DFT results

r2SCAN+rVV10 gives lithium bromide (space group P6_3/mmc, #194) a ΔE (rock salt − this phase) of -10 meV per atom.